Simulation summary

MgCoO(PO4) (P-1); r2SCAN+U; valence-band effective DOS at room temperature 3.4e+19 cm⁻³; energy separation to the next valence band of the same spin 0.67 eV; ΔE to VB top of opposite spin 0.20 eV